Calculated properties

Zr2CoZn in P4/mmm, Al substituting for Zn, 1 in 8 / PET-OMat-S (machine-learned potential) / substitutional energy -0.25 eV
ordered Ga0.625Al0.375As in P-4m2, No. 115, Bi substituting for As (Bi_As) (next to 1 Al and 3 Ga), 1/32 substitution / HSE06 hybrid DFT / substitutional energy 1.39 eV
tetragonal O4Pb3, Ir substituting for Pb (Ir_Pb) (6-fold site), 1/12 substitution / DFT (PBEsol) / substitutional energy 0.49 eV
ordered Sn0.375Ge0.625 in Fmm2, No. 42, Si substituting for Ge (Si_Ge) (site 2 of 3), 1/20 substitution / r2SCAN meta-GGA / substitutional energy 0.19 eV
ordered In0.375Ga0.375Al0.25P in P222, No. 16, B substituting for Al (B_Al), 1/4 substitution / DFT-LDA (remark: doubtful: it includes the strain energy of another functional's geometry) / substitutional energy 1.74 eV
Ga8Ru3Y3 in C2/m, No. 12, Fe substituting for Ru (Fe_Ru) (4-fold site), 1/6 substitution / PET-OMat-S (machine-learned potential) / substitutional energy 0.65 eV
HgIn2Te2 in P-1, No. 2, Pb substituting for In (Pb_In) (next to 2 Hg and 4 Te), 1/12 substitution / HSE06 hybrid DFT / substitutional energy 0.03 eV
D022 Al3Nb in I4/mmm, No. 139, Be substituting for Al (Be_Al) (site 2 of 2), 1/27 substitution / DFT (PBEsol) / substitutional energy 0.78 eV
cubic perovskite FeO3Sr, In substituting for Fe (In_Fe), 1/7 substitution / DFT-LDA (remark: doubtful: it includes the strain energy of another functional's geometry) / substitutional energy 1.41 eV
T′-CuLa2O4 in I4/mmm, No. 139, Re substituting for Cu (Re_Cu), 1/5 substitution / SevenNet-0 (machine-learned potential) / substitutional energy -0.59 eV
BaSrAl4 in F-43m, La substituting for Sr, 1 in 4 / WC (remark: doubtful: it includes the strain energy of another functional's geometry) / substitutional energy -0.69 eV
Zn2SiO4-V in Imma, Ge substituting for Si, 1 in 4 / BEEF-vdW (remark: doubtful: it includes the strain energy of another functional's geometry) / substitutional energy 3.18 eV